Simulation summary

r²SCAN+SOC run on monoclinic Sc2AsSb (C2/m, #12) finished: unit-cell volume = 182.8 Å³, number of atoms in the cell = 8
optB86b-vdW run on orthorhombic Cu5AuI6 (C222, #21) finished: unit-cell volume (Z = 2) = 650.9 Å³, volume per atom = 27.12 Å³
PBEsol run on ZrMn2P2 (I4/mmm) finished: unit-cell volume = 129.7 Å³, number of atoms in the cell = 10
r²SCAN run on monoclinic Sc8C2N3 (C2/m, #12) finished: unit-cell volume (Z = 2) = 386.1 Å³
r²SCAN run on orthorhombic Li3FeO3 (Pnma, #62) finished: unit-cell volume (Z = 4) = 275.8 Å³
r²SCAN+rVV10 run on cubic AcPtSb (F-43m, #216) finished: unit-cell volume = 343.0 Å³, number of formula units Z = 4, volume per atom = 28.58 Å³
r²SCAN+rVV10 run on monoclinic ZrGeF6 (P2/c, #13) finished: unit-cell volume = 208.2 Å³, number of atoms in the cell = 16
rev-vdW-DF2 run on orthorhombic Ge2SSe (Pmc2_1, #26) finished: unit-cell volume = 177.1 Å³, number of formula units Z = 2
TM run on rhombohedral PdAgN2 (R-3m, #166) finished: unit-cell volume (hexagonal axes, Z = 3) = 149.5 Å³
r²SCAN+SOC run on ZrIrAs (P4/nmm) finished: unit-cell volume = 120.3 Å³, number of atoms in the cell = 6
PET-OMAD-S (machine-learned potential) run on tetragonal barium molybdate(VI) (I4_1/amd, #141) finished: unit-cell volume (24 atoms) = 453.3 Å³, volume per atom = 18.89 Å³
r²SCAN run on Mn3Pt (P-4m2) finished: unit-cell volume = 58.28 Å³, number of formula units Z = 1
r²SCAN run on monoclinic SnPtTe4 (P2/m, #10) finished: unit-cell volume (Z = 1) = 172.2 Å³
WC run on tetragonal SrCdF4 (P4/mmm, #123) finished: unit-cell volume = 86.41 Å³, number of atoms in the cell = 6, volume per atom = 14.40 Å³
PBEsol run on monoclinic Ca2MgTeO6 (C2/m, #12) finished: unit-cell volume = 234.6 Å³, number of atoms in the cell = 20
PBEsol run on Zn2Si2Bi3Sb (C2) finished: unit-cell volume = 469.3 Å³, number of formula units Z = 2, volume per atom = 29.33 Å³
PBE+D3(BJ) run on trigonal InAlN2 (P3m1, #156) finished: unit-cell volume = 51.85 Å³, number of formula units Z = 1, volume per atom = 12.96 Å³
r²SCAN+rVV10 run on monoclinic Ca2BiTaO6 (P2_1/c, #14) finished: unit-cell volume (Z = 2) = 275.5 Å³, volume per atom = 13.78 Å³
r²SCAN run on monoclinic Zn2Ag3 (C2/m, #12) finished: unit-cell volume = 159.1 Å³, number of atoms in the cell = 10
r²SCAN run on tetragonal MnSnN2 (I-42d, #122) (remark: not the ground state) finished: unit-cell volume = 228.1 Å³, number of formula units Z = 4
PBE run on orthorhombic Cs2NiSb2 (Cmcm, #63) finished: unit-cell volume (20 atoms) = 774.8 Å³
PBEsol run on cubic Ir7Hg (Fm-3m, #225) finished: unit-cell volume (Z = 4) = 470.3 Å³, volume per atom = 14.70 Å³
r²SCAN+D3(BJ)-ATM run on cubic hafnium(IV) silicate (F-43m, #216) finished: unit-cell volume = 549.5 Å³, number of formula units Z = 4
rigid-ion Morse (force field) run on rhombohedral scandium orthoaluminate (R3c, #161) finished: unit-cell volume (hexagonal axes) = 301.2 Å³, number of formula units Z = 6, volume per atom = 10.04 Å³
r²SCAN run on cubic silver(I) hexafluoroarsenate (Fm-3m, #225) finished: unit-cell volume (Z = 4) = 580.5 Å³
r²SCAN run on monoclinic BaCaAuO2Cl (P2/m, #10) finished: unit-cell volume (Z = 2) = 268.6 Å³
r²SCAN run on hexagonal Ti2BS (P6_3/mmc, #194) finished: unit-cell volume = 106.2 Å³, number of formula units Z = 2
PBE run on trigonal tricalcium diantimonide (P-3m1, #164) (remark: doubtful: it relaxed to a cell whose proportions differ from the given one's by over 8%) finished: unit-cell volume = 170.4 Å³, number of atoms in the cell = 5
PET-OMAD-S (machine-learned potential) run on monoclinic CsLiCuAgBr4 (C2, #5) finished: unit-cell volume (16 atoms) = 495.2 Å³
TM run on NiAs-type PtSb (P6_3/mmc, #194) finished: unit-cell volume = 81.51 Å³, number of formula units Z = 2, volume per atom = 20.38 Å³
MACE-MPA-0 (machine-learned potential) run on FePtB (Fmmm) finished: unit-cell volume (Z = 8) = 259.8 Å³, volume per atom = 10.82 Å³
HSEsol run on orthorhombic SrCuBi (Cmcm, #63) finished: unit-cell volume = 322.3 Å³, number of atoms in the cell = 12